Calculated properties

Ba5Sn3 (I4/mcm) by r2SCAN -> spin polarization of the current (negative for minority spin) 0.0 %, ω_p,min over all directions 0.53 eV, largest plasma energy ħω_p along any direction 0.91 eV, resistivity scaling figure of merit ρ_0 × λ 191.2 10⁻¹⁶ Ω m², ρ_0λ along the optimal transport axis 152.1 10⁻¹⁶ Ω m², ρ × λ (worst-case axis) 393.1 10⁻¹⁶ Ω m²